Stillinger-Weber (force field) gives Hg3Zn3TeSe5 (space group P31m) a volume of the conventional unit cell of 315.4 Å³, a number of atoms in the cell of 12 and a volume per atom of 26.28 Å³.

DFT-PBE gives Mg5ZnO6 (magnesium zinc oxide) (space group C2/m) a unit cell volume (24 atoms) of 232.4 Å³.

DFT-r2SCAN gives ZrNbO4 (zirconium niobium oxide) (space group P-42_1m) a volume of the unit cell (24 atoms) of 295.4 Å³.

PET-OMAD-S (machine-learned potential) gives RbNbS3 (rubidium niobium sulfide) (space group Amm2) a volume of the unit cell of 235.2 Å³ and a number of formula units Z of 2.

DFT-r2SCAN predicts that titanium(IV) oxide (TiO2) (space group P6_222) has a unit cell volume of 178.5 Å³ and a number of formula units Z of 3.

DFT-r2SCAN predicts that Li2HfO3 (space group Immm) has a conventional cell volume of 118.0 Å³ and a number of atoms in the cell of 12.

AM05 gives cubic silicon hexaboride a unit cell volume (7 atoms) of 69.57 Å³.

DFT-PBEsol predicts that Pb6SiO8 (space group F-43m) has a unit cell volume (Z = 4) of 1184 Å³.